Calculated properties

Calculations on a (10-10) slab of Cl6FeMo (P-31m) with r2SCAN+U+rVV10 yield a surface ionization energy of 7.48 eV.
Calculations on a (01-12) slab of Cr2O8PbRb2 (R-3m) (terminated by O over Rb, from the bulk band edges) with DFT (r2SCAN) yield a surface ionization energy of 6.25 eV.